Calculated properties

| Formula | Symmetry | Theory | Result |
|---|---|---|---|
| Pb3Nb4O13 | R3m | r2SCAN | conventional cell volume (hexagonal axes) 898.2 Å³; number of formula units Z 3 |
| Cs2PdBr3Cl | Amm2 | r2SCAN | conventional cell volume (Z = 2) 578.8 Å³ |
| tetragonal Hf4IrRu3 | I4/mmm | PBEsol | conventional cell volume 266.4 Å³; number of formula units Z 2 |
| titanium nickelide austenite | - | r²SCAN0 | conventional cell volume 27.70 Å³; number of formula units Z 1; volume per atom 13.85 Å³ |
| orthorhombic BrF3PdRb2 | Amm2 | r2SCAN | conventional cell volume 316.0 Å³; number of formula units Z 2 |
| hexagonal PtSn | - | LDA+SOC | conventional cell volume (Z = 2) 78.21 Å³ |
| trigonal Li5Pt3Sb3 | P3m1 | r2SCAN | conventional cell volume 200.5 Å³; number of atoms in the cell 11; volume per atom 18.23 Å³ |
| monoclinic In4Ir6Sc3Zr | Pm | PBEsol | conventional cell volume (14 atoms) 255.3 Å³ |
| rhombohedral Ge2LiMn5 | R3m | PBE | conventional cell volume (hexagonal axes, 24 atoms) 292.3 Å³; volume per atom 12.18 Å³ |
| tetragonal MgPd9Ta2 | P4/mmm | r2SCAN | conventional cell volume (12 atoms) 182.4 Å³ |
| tetragonal N2ScY | P4/mmm | PET-OMat-S+D3(BJ) (machine-learned potential) | conventional cell volume (4 atoms) 51.60 Å³; volume per atom 12.90 Å³ |
| CsRuAs | P4/nmm | r2SCAN | conventional cell volume 165.9 Å³; number of formula units Z 2 |
| rhombohedral Cu3Ni | R-3m | EAM (force field) | conventional cell volume (hexagonal axes) 279.1 Å³; number of atoms in the cell 24 |
| orthorhombic Ag3GaSe4Sr | I222 | r2SCAN | conventional cell volume 424.4 Å³; number of formula units Z 2 |
| Sc9Bi3CN2 | P-3m1 | HSEsol | conventional cell volume 266.6 Å³; number of atoms in the cell 15 |
| Cs2K2ZnSb2 | R-3m | r2SCAN | conventional cell volume (hexagonal axes) 998.7 Å³; number of formula units Z 3 |